Compound  Symmetry  Theory  Result
Hf2TiNi4As4  Pm  DFT (r2SCAN)  As 4s PDOS per atom integrated over occupied states 1.6; barycentre of the filled part of the As 4s band referenced to the Fermi energy -12.36 eV; As 4p PDOS per atom integrated over occupied states 3.8; barycentre of the filled part of the As 4p band referenced to the Fermi energy -4.57 eV
Fe2CoPt3  P2/m  DFT-LDA  D(E) averaged from about 0.2 eV below to about 0.2 eV above EF 0.937 states/eV per atom; spin polarization near the Fermi level -46.31 %; maximum local spin moment 2.784 Bohr magnetons
Na4BaHg3F12  Im-3  DFT (r2SCAN)  E above hull 19 meV per atom; E_coh 3.43 eV/atom; density ρ 6.06 g/cm3; spin-orbit-corrected formation energy per atom -2.510 eV/atom
Ag3As2Se4  C2/c  DFT (r2SCAN)  calculated VBM–CBM gap 0.0 eV